{"compound": "MgPtPd2", "space_group": "P4/mmm", "method": "vdW-DF-cx", "cell volume [Å³]": 60.40, "number of atoms in the cell": 4}
{"compound": "SrGaPO", "space_group": "P3m1", "method": "MACE-MPA-0 (machine-learned potential)", "cell volume (Z = 1) [Å³]": 78.34}
{"compound": "Zn4BeS5", "space_group": "I-4", "method": "r2SCAN", "cell volume (20 atoms) [Å³]": 368.8}
{"compound": "La2Te5O13", "space_group": "P-1", "method": "r²SCAN+rVV10", "cell volume [Å³]": 658.4, "number of formula units Z": 2, "volume per atom [Å³]": 16.46}
{"compound": "Al2GeS", "space_group": "I-42d", "method": "r²SCANh", "cell volume (Z = 4) [Å³]": 348.6, "volume per atom [Å³]": 21.79}
{"compound": "In2Al3N2As3", "space_group": "R3m", "method": "optB88-vdW", "cell volume (hexagonal axes) [Å³]": 608.4, "number of atoms in the cell": 30}
{"compound": "GaSc2AlN4", "space_group": "Pmmm", "method": "r²SCAN+SOC", "cell volume (8 atoms) [Å³]": 82.08}
{"compound": "Si3Ge", "space_group": "P-4m2", "method": "LDA", "cell volume [Å³]": 81.28, "number of atoms in the cell": 4}
{"compound": "KRb2TeF", "space_group": "P4/mmm", "method": "PBEsol", "cell volume (5 atoms) [Å³]": 157.2}
{"compound": "Ba2Sr2HfTiS8", "space_group": "Amm2", "method": "HSE06", "cell volume (28 atoms) [Å³]": 710.8}
{"compound": "Ge2Sn5C", "space_group": "Amm2", "method": "PBEsol", "cell volume [Å³]": 428.3, "number of formula units Z": 2}
{"compound": "Zn4SiS6", "space_group": "Cc", "method": "PBEsol", "cell volume [Å³]": 845.2, "number of formula units Z": 4, "volume per atom [Å³]": 19.21}
{"compound": "Ba6Bi5AuCl30", "space_group": "P-1", "method": "HSEsol", "cell volume [Å³]": 1352, "number of atoms in the cell": 42}
{"compound": "Ir3ZnAl2", "space_group": "P4/mmm", "method": "r2SCAN", "cell volume [Å³]": 80.46, "number of atoms in the cell": 6}
{"compound": "Ca2YNi", "space_group": "Cmcm", "method": "r2SCAN", "cell volume (Z = 4) [Å³]": 495.7}
{"compound": "Ti2Rh4Sn3", "space_group": "R-3m", "method": "r2SCAN", "cell volume (hexagonal axes, 27 atoms) [Å³]": 463.9}